Calculated properties

[PBEsol] Ti4AlSiC2 (P-6m2): volume = 13 Å³ per atom
[PBE] antifluorite Li2Se (Fm-3m), -0.8% axial strain in the [001] direction: hole mass (harmonic mean over directions) = 0.585 m_e, energy relative to the unstrained cell = 0.225 meV/atom, uniaxial stress, positive in tension = -0.474 GPa
[MACE-MPA-0 (machine-learned potential)] Ti2CuIn (I4/mmm): lowest optical phonon at the zone centre (negative if imaginary) = 103.4 cm⁻¹
[r2SCAN] W2Te3O15 (R-3c): calculated least direct gap = 2.19 eV
[PBE] TmNbO4 (C2/c): density = 7.39 g/cm³, energy above competing phases = -85 meV/atom
[r2SCAN] K2CuNbSe4 (Fddd): volume = 29 Å³ per atom
[PBEsol] rock-salt HfC (Fm-3m): density = 12.95 g/cm³, mean distance to the nearest neighbour = 2.303 Å, lattice constant a = 4.605 Å, mean distance from the Hf site to its 6 nearest neighbours = 2.303 Å; vs expt.: density 12.3 g/cm³ (rocksalt, 298 K), a = 4.648 Å (B1)
[PBE+U] BaP2V2O8 (P-3): largest spin moment on one atom = 2.710 μB